Ti₂ON in P6̄2m, hexagonal, (101̄2) surface plane
functional: the study of adsorption in HSE06+D4 (starting from r2SCAN's structures)
ΔE_H* (HSE06+D4): -0.91 eV

HgZn₂S₃ in Fdd2, orthorhombic, (0 1 0) surface plane
functional: the study of adsorption in HSE06+D4 (starting from r2SCAN's structures)
ΔE_H* (HSE06+D4): 0.91 eV